| compound | symmetry | functional | result |
|---|---|---|---|
| MgSnCl6 | No. 148 | PBEsol+D3 | lowest Γ-point phonon frequency excluding acoustic modes (imaginary reported as negative) 88.70 cm⁻¹ |
| Mg2PdO4 | No. 65 | r2SCAN+D3(BJ) | lowest Γ-point phonon frequency excluding acoustic modes (imaginary reported as negative) 170.9 cm⁻¹; mean clamped-ion dielectric constant 4.643; n_avg (long-wavelength limit, mean over directions) 2.155 |